First-principles data

P63/mmc Mg(10-10) on P4/mmm TiAlN2(001) [rock salt (100)] by r²SCAN+rVV10 -> work of separation 1.21 J m-2, shortest nearest-neighbor distance across the interface 2.30 angstrom, work function difference (film minus the substrate) 2.03 eV
P63/mmc Ru(10-10) on P63/mmc Os(10-10), fit 2 by r²SCAN+rVV10 -> work of separation 7.77 J m-2, shortest nearest-neighbor distance across the interface 2.66 angstrom, work function difference (film minus the substrate) -0.388 eV
Fd-3m YRh2(110) on Im-3m V(110) by r²SCAN+rVV10 -> work of separation 4.70 J m-2, shortest nearest-neighbor distance across the interface 2.32 angstrom, work function difference (film minus the substrate) -0.80 eV
anti-ThCr2Si2-type Gd₂BiO₂(001) on α-SrTa₂O₆(100) by r²SCAN+rVV10 (remark: this method failed a lab check: work of separation) -> work of separation 1.60 J m-2
Pm-3m LaAlO3(100) on Pm-3m SrTiO3(100), fit 2 by r²SCAN+rVV10 -> work of separation 3.00 J m-2, shortest nearest-neighbor distance across the interface 1.81 angstrom, interface dipole potential 2.16 eV
Fm-3m PbF2(111) on P63/mmc SrCuAs(0001) by r²SCAN+rVV10 -> work of separation 1.00 J m-2, shortest nearest-neighbor distance across the interface 2.35 angstrom, interface dipole potential 1.04 eV
R-3m GeSb2Te4(0001) on I41/amd TiO2(101) by r²SCAN+rVV10 -> work of separation 0.27 J m-2, shortest nearest-neighbor distance across the interface 3.03 angstrom, interface dipole potential -0.55 eV
I4/mmm In(110) on R-3c LaCuO3(01-12) by r²SCAN+rVV10 -> work of separation 3.48 J m-2, shortest nearest-neighbor distance across the interface 2.09 angstrom, work function difference (film minus the substrate) -2.27 eV
hexagonal C(0001) on tetragonal CuGaTe₂(110) by r²SCAN+rVV10 (remark: this method failed a lab check: work of separation) -> work of separation 0.23 J m-2
antiperovskite Ti₃AlN(100) on cubic RuAl(100) by r²SCAN+rVV10 -> work of separation 7.48 J m-2, shortest nearest-neighbor distance across the interface 2.50 angstrom, work function difference (film minus the substrate) -0.630 eV
orthorhombic CuTe(001) on cubic La₂Hf₂O₇(110) by r²SCAN+rVV10 (remark: this method failed a lab check: work of separation) -> work of separation 0.293 J m-2
orthorhombic BaPd(010) on SiC(110) [F4̄3m] by r²SCAN+rVV10 (remark: this method failed a lab check: work of separation) -> work of separation 1.53 J m-2
cubic NaBr(100) on orthorhombic KNbO₃(100) by r²SCAN+rVV10 -> work of separation 0.321 J m-2, shortest nearest-neighbor distance across the interface 2.35 angstrom, interface dipole potential 1.76 eV
Sr(111)/C-ended Ti₃AlC(001) by r²SCAN+rVV10 -> work of separation 1.71 J m-2, metal–substrate work of adhesion Wa (not exceeding 2σ_metal) 0.859 J m-2, contact angle 0 deg, interface spacing 2.46 angstrom
Pbcn Mo2C(101) on R-3m NaYS2(0001) by r²SCAN+rVV10 (remark: this method failed a lab check: work of separation) -> work of separation 1.07 J m-2
cubic Lu₂O₃(110) on cubic Gd₂O₃(110) by r²SCAN+rVV10 -> work of separation 3.13 J m-2, shortest nearest-neighbor distance across the interface 2.17 angstrom, interface dipole potential 0.586 eV
hexagonal TaSi₂(101̄0) on tetragonal InGaP₂(100) [zincblende (110)] by r²SCAN+rVV10 (remark: this method failed a lab check: work of separation) -> work of separation 1.88 J m-2
cubic K₂Se(110) on rhombohedral RbLaSe₂(101̄4) by r²SCAN+rVV10 -> work of separation 0.403 J m-2, shortest nearest-neighbor distance across the interface 3.06 angstrom, interface dipole potential -0.627 eV
bcc Mo(110) on orthorhombic SiS₂(010) by r²SCAN+rVV10 (remark: this method failed a lab check: work of separation) -> work of separation 1.70 J m-2
monoclinic Sr₂Ru₃O₁₀(100) on rutile IrO₂(101) by r²SCAN+rVV10 -> work of separation 1.38 J m-2, shortest nearest-neighbor distance across the interface 1.97 angstrom, work function difference (film minus the substrate) -1.19 eV
Ta(110)/LaInO₃(100) by r²SCAN+rVV10 (remark: this method failed its lab check) -> work of separation 3.07 J m-2, metal–substrate work of adhesion Wa (not exceeding 2σ_metal) 3.07 J m-2, contact angle 86 deg
P21/c Ag2SiS3(10-1) on P63/mmc MoS2(0001) by r²SCAN+rVV10 -> work of separation 0.24 J m-2, shortest nearest-neighbor distance across the interface 2.83 angstrom, interface dipole potential 0.25 eV
P4/nmm AcOCl(001) on P-4m2 CdZnTe2(001) [zincblende (100)] by r²SCAN+rVV10 -> work of separation 0.55 J m-2, shortest nearest-neighbor distance across the interface 2.58 angstrom, interface dipole potential -0.42 eV
rhombohedral MoB₂(011̄2) on bcc Nb(110) by r²SCAN+rVV10 -> work of separation 5.14 J m-2, shortest nearest-neighbor distance across the interface 2.29 angstrom, work function difference (film minus the substrate) -0.40 eV